{"compound": "Se2O", "space_group": "C2", "method": "r2SCAN+D3(BJ)", "remark": "doubtful: it relaxed to a cell whose proportions differ from the given one's by over 8%", "volume of the unit cell [Å³]": 120.6, "number of formula units Z": 2}
{"compound": "WSnSe4", "space_group": "P-6m2, hexagonal", "method": "rev-vdW-DF2", "volume of the unit cell [Å³]": 138.4, "number of atoms in the cell": 6}
{"compound": "SrInBi", "space_group": "P63/mmc", "method": "PET-OMAD-S (machine-learned potential)", "volume of the unit cell (Z = 2) [Å³]": 191.7, "volume per atom [Å³]": 31.94}
{"compound": "Ca2PbI6", "space_group": "C2/m, monoclinic", "method": "rVV10", "volume of the unit cell [Å³]": 744.0, "number of atoms in the cell": 18, "volume per atom [Å³]": 41.33}